PBEsol predicts that Hf2CrMn3 in R-3m has a total magnetic moment per formula unit of 1.87 μB.